Calculated properties

Q: What does PET-OMAD-S (machine-learned potential) give for ScTaO4 (Cmmm)?
A: The unit cell volume is 141.4 Å³ and the number of formula units Z is 2.